Computed values

DFT-LDA predicts that hexagonal CdSe has an electron effective mass of 0.05 m_e. Experimentally, it has an electron mass of 0.13 m_e (wurtzite, 300 K).
DFT-LDA predicts that MgZnSe2 (P3m1, trigonal) has a volume of 23.4 Å³/atom.
r2SCAN meta-GGA gives CaHf(BO3)2 (R-3, rhombohedral) a density of 4.97 g/cm³, an energy above competing phases of -2 meV/atom and a cohesive energy of 6.98 eV/atom.
r2SCAN meta-GGA gives YZr3S6 (C2/m, monoclinic) a volume of 22.1 Å³/atom.